First-principles data

rhombohedral Ga3Al2P4Sb in R3m, No. 160 | GFN1-xTB (tight binding) | cell volume (hexagonal axes): 692.8 Å³ | number of formula units Z: 3
monoclinic Fe2Pd8Ga in C2/m, No. 12 | PET-OMat-S (machine-learned potential) | cell volume (22 atoms): 314.3 Å³
cubic RbCuH2 in Fd-3m, No. 227 | LDA | cell volume (32 atoms): 430.9 Å³
hexagonal lithium iodide (LiI) in P63mc, No. 186 | PBEsol | cell volume: 127.2 Å³ | number of atoms in the cell: 4
tetragonal Tb2BiO2 in I4/mmm, No. 139 | PBEsol | cell volume: 195.9 Å³ | number of formula units Z: 2 | volume per atom: 19.59 Å³
rhombohedral Ti2CoIr3 in R-3m, No. 166 | PBEsol | cell volume (hexagonal axes, Z = 3): 261.3 Å³
tetragonal Pb16Ti15RuO48 in I4mm, No. 107 | r²SCAN | cell volume (Z = 2): 2083 Å³
triclinic Cu2ZnSnSe3S in P1, No. 1 | rev-vdW-DF2 | cell volume: 184.7 Å³ | number of atoms in the cell: 8
tetragonal W6PtRh in P4/mmm, No. 123 | MACE-MPA-0 (machine-learned potential) | cell volume: 124.8 Å³ | number of atoms in the cell: 8
monoclinic Li2NiHfS4 in P2/m, No. 10 | PET-OMat-S (machine-learned potential) | cell volume (Z = 1): 136.9 Å³ | volume per atom: 17.11 Å³
In4P3As in Amm2 | PBEsol | cell volume: 417.2 Å³ | number of formula units Z: 2
Ti2MnSe6 in C2/m | rVV10 | cell volume: 398.3 Å³ | number of atoms in the cell: 18 | volume per atom: 22.13 Å³
MnP-type rhodium germanide | optB86b-vdW | cell volume: 121.2 Å³ | number of atoms in the cell: 8
CaMg4ZnP4 in P3m1 | r²SCAN+rVV10 | cell volume (Z = 1): 196.9 Å³
orthorhombic Cu2ZnPbTe4 in Aem2, No. 39 | MACE-MPA-0 (machine-learned potential) | cell volume (Z = 4): 985.7 Å³
La2Y2Si3 in P-6m2 | PET-OMAD-S (machine-learned potential) | cell volume: 213.5 Å³ | number of formula units Z: 1
cubic Co2PtGe in Fm-3m, No. 225 | SevenNet-l3i5 (machine-learned potential) | cell volume (16 atoms): 205.0 Å³
hexagonal ordered Hf0.75Zr0.25NbN2 in P-6m2, No. 187 | PET-MAD-S 1.6 (machine-learned potential) | cell volume: 178.0 Å³ | number of atoms in the cell: 16 | volume per atom: 11.12 Å³
trigonal Hg4SeTe3 in P3m1, No. 156 | revPBE0 | cell volume: 276.8 Å³ | number of formula units Z: 1
GaAlN2 in Pmmn | PET-MAD-S 1.6 (machine-learned potential) | cell volume: 70.28 Å³ | number of atoms in the cell: 8
trigonal PdCo2Si6 in P-3m1, No. 164 | r²SCAN | cell volume: 121.7 Å³ | number of formula units Z: 1
monoclinic AgPtO2 in C2/m, No. 12 | r²SCAN | cell volume (Z = 4): 210.6 Å³
monoclinic copper manganite (CuMn2O4) in C2/m, No. 12 | r²SCAN | cell volume (28 atoms): 286.4 Å³ | volume per atom: 10.23 Å³
trigonal WTa2Mo6 in P-31m, No. 162 | MS1 | cell volume: 143.8 Å³ | number of formula units Z: 1 | volume per atom: 15.98 Å³